DFT results

We ran r²SCAN+rVV10 on HgSiN [P-3m1] (wavelength: 633, thickness: 10) and found that its contrast of the reflectance between polarisations at 633 nm is 67 points. We ran DFT (r2SCAN) on scandium selenide (Sc11Se12) [Cmmm] and found that its contrast of the reflectance between polarisations at 633 nm is 2 points and its redness a* less yellowness b* is 39.6.